Computed values

Within r²SCAN, double perovskite Ba₂TbOsO₆ is found to have a nearest-neighbour bond length d(Os–O) of 1.96 Å, a nearest-neighbour bond length d(Tb–O) of 2.23 Å and a nearest-neighbour bond length d(Ba–O) of 2.97 Å.
K3Sc2PaTe6 (C2/m) was studied in r2SCAN+rVV10, where its nearest-neighbour bond length d(Sc–Te) equals 2.98 Å, its nearest-neighbour bond length d(Pa–Te) equals 3.10 Å and its nearest-neighbour bond length d(K–Te) equals 3.40 Å.
Within r²SCAN, SrHfGeO5 (C2/c) is found to have a nearest-neighbour bond length d(Ge–O) of 1.76 Å, a nearest-neighbour bond length d(Hf–O) of 2.00 Å and a nearest-neighbour bond length d(Sr–O) of 2.39 Å.
Within r²SCAN, TiPdAl (P6₃/mmc, No. 194) is found to have a nearest-neighbour bond length d(Pd–Al) of 2.55 Å and a shortest Ti–Ti bond length of 2.71 Å.
Within r²SCAN, Na4PdP2S8 (P-1) is found to have a nearest-neighbour bond length d(P–S) of 2.02 Å, a nearest-neighbour bond length d(Pd–S) of 2.34 Å and a nearest-neighbour bond length d(Na–S) of 2.82 Å.
Within r2SCAN+U, Li₄Mn₃V(PO₄)₄ (Pm, No. 6) is found to have a nearest-neighbour bond length d(P–O) of 1.52 Å, a nearest-neighbour bond length d(Li–O) of 2.09 Å, a nearest-neighbour bond length d(Mn–O) of 2.13 Å and a nearest-neighbour bond length d(V–O) of 2.14 Å.
Ta₃GaB₂ (P6₃/mmc, No. 194) was studied in r²SCAN, where its nearest-neighbour bond length d(Ta–B) equals 2.21 Å and its nearest-neighbour bond length d(Ta–Ga) equals 2.80 Å.
Within r2SCAN+rVV10, KHCl₂ (I4/mcm, No. 140) is found to have a nearest-neighbour bond length d(H–Cl) of 1.55 Å and a nearest-neighbour bond length d(K–Cl) of 3.21 Å.
EuAu₃In₃ (Pmmn, No. 59) was studied in r²SCAN, where its nearest-neighbour bond length d(Au–In) equals 2.71 Å and its nearest-neighbour bond length d(Eu–Au) equals 3.30 Å.
Within r2SCAN+U, RaCoO₃ (P6₃/mmc, No. 194) is found to have a nearest-neighbour bond length d(Co–O) of 1.88 Å and a nearest-neighbour bond length d(Ra–O) of 2.92 Å.
Within r²SCAN, Ge₂ON₂ (Cc, No. 9) is found to have a nearest-neighbour bond length d(Ge–O) of 1.77 Å and a nearest-neighbour bond length d(Ge–N) of 1.82 Å.
Ag4Cl5 (P-1) was studied in r2SCAN+rVV10, where its nearest-neighbour bond length d(Ag–Cl) equals 2.51 Å.
Within r2SCAN+rVV10, LaZrSb₃ (Pbcm, No. 57) is found to have a nearest-neighbour bond length d(Zr–Sb) of 2.88 Å, a shortest Sb–Sb bond length of 3.18 Å and a nearest-neighbour bond length d(La–Sb) of 3.36 Å.
Within r²SCAN, Pd₄AuSn (C2/m, No. 12) is found to have a nearest-neighbour bond length d(Pd–Au) of 2.80 Å and a nearest-neighbour bond length d(Pd–Sn) of 2.80 Å.
NbMoTe₄ (C2/m, No. 12) was studied in r2SCAN+rVV10, where its nearest-neighbour bond length d(Mo–Te) equals 2.76 Å and its nearest-neighbour bond length d(Nb–Te) equals 2.78 Å.
Within r²SCAN, Fe₂NiPt₆ (Fmmm, No. 69) is found to have a nearest-neighbour bond length d(Fe–Pt) of 2.58 Å and a nearest-neighbour bond length d(Ni–Pt) of 2.62 Å.
Within r²SCAN, YMgZn (Pnma, No. 62) is found to have a nearest-neighbour bond length d(Y–Zn) of 2.93 Å and a nearest-neighbour bond length d(Mg–Zn) of 3.01 Å.
TaW₂Se₄S₂ (R3m, No. 160) was studied in r2SCAN+rVV10, where its nearest-neighbour bond length d(Ta–S) equals 2.47 Å and its nearest-neighbour bond length d(W–Se) equals 2.53 Å.
V₂CrRh₉ (P4/mmm, No. 123) was studied in r²SCAN, where its nearest-neighbour bond length d(V–Rh) equals 2.64 Å, its shortest Rh–Rh bond length equals 2.66 Å and its nearest-neighbour bond length d(Cr–Rh) equals 2.67 Å.
Zn5SeS4 (P3m1) was studied in r²SCAN, where its nearest-neighbour bond length d(Zn–S) equals 2.33 Å and its nearest-neighbour bond length d(Zn–Se) equals 2.41 Å.
CrRh3Ir6 (P21/m) was studied in r²SCAN, where its nearest-neighbour bond length d(Cr–Ir) equals 2.64 Å, its shortest Ir–Ir bond length equals 2.64 Å and its nearest-neighbour bond length d(Rh–Ir) equals 2.68 Å.
Ca₂Mg₁₂Pd₇ (P-6, No. 174) was studied in r²SCAN, where its nearest-neighbour bond length d(Mg–Pd) equals 2.61 Å and its nearest-neighbour bond length d(Ca–Pd) equals 3.23 Å.
Within r2SCAN+rVV10, Na₂AgPmBr₆ (R3, No. 146) is found to have a nearest-neighbour bond length d(Ag–Br) of 2.80 Å, a nearest-neighbour bond length d(Pm–Br) of 2.85 Å and a nearest-neighbour bond length d(Na–Br) of 2.87 Å.
Within r²SCAN, MgFe₂Al₁₀ (Cmcm, No. 63) is found to have a nearest-neighbour bond length d(Fe–Al) of 2.48 Å, a shortest Al–Al bond length of 2.56 Å and a nearest-neighbour bond length d(Mg–Al) of 3.03 Å.